compound	symmetry	system	method	result
MnN	I4/mmm	-1% biaxial strain in the (100) plane	PBEsol+DMFT	maximum PM-phase persistent d-shell moment 3.139 μ_B; highest instantaneous on-site magnetic moment of the d electrons 3.420 μ_B
Hg3Te2Cl2	I213	-	r2SCAN+rVV10	C11 37.8 GPa; C12 18.4 GPa; C44 8.3 GPa
MnCo3Se4	P-43m	-	r2SCAN+U and PBEsol+U	highest longitudinal piezoelectric constant e 0.26 C/m²; maximum longitudinal piezoelectric strain coefficient 6.1 pC/N; largest piezoelectric shear constant d 10.5 pC/N; magnitude of dh 0.0 pC/N; max. longitudinal piezo voltage constant g 63.2 mV m/N; (k_t²)_max 1.2 %
SrPt3Rh4O12	Im-3	-	r²SCAN	Vzz at the Sr nucleus 0.00 ×10²¹ V/m²; Vzz at the Rh nucleus 1.82 ×10²¹ V/m²; EFG asymmetry parameter η at the Rh site 0.00; Vzz at the O nucleus -10.3 ×10²¹ V/m²; EFG asymmetry parameter η at the O site 0.29; magnitude of e²qQ/h at the O site 6.41 MHz
AlZn3Ca	I4mm	-	GGA-PBEsol	cell volume per atom 18.7 Å^3/atom
Cd2Rb2Te2Se	C2/m	-	r2SCAN+rVV10	Vzz at the Te nucleus -14.4 ×10²¹ V/m²; EFG asymmetry parameter η at the Te site 0.58; Vzz at the Se nucleus 29.7 ×10²¹ V/m²; EFG asymmetry parameter η at the Se site 0.10
TaIrSi	F-43m	-4.5% uniaxial strain along [111], other dimensions held	DSH	theoretical minimum direct band gap 1.703 eV
NbTa2Ti	P4/mmm	-	r²SCAN	Fermi-level density of states g(EF) in the presence of SOC 1.40 per eV per atom; spin-orbit-corrected cohesive energy E_coh 6.46 eV atom⁻¹
KC8	Fddd	-	r²SCAN	carbon 2p density of states at the Fermi energy per eV per carbon atom 0.19
Sn2Ag2YLa(10-10) surface	P3m1	AgSn-terminated, with LaY beneath	r²SCAN	E_vac − EF 4.32 eV
Li2CeSbS4	Imma	-	r²SCAN	cell volume per atom 21.8 Å^3/atom
Hf4ScN5	I4/m	-	r²SCAN	density 11.95 g/cm³; E_hull (compound itself excluded from the hull) 10 meV atom⁻¹; cohesion energy 7.33 eV atom⁻¹; Fermi-level density of states 0.27 per eV per atom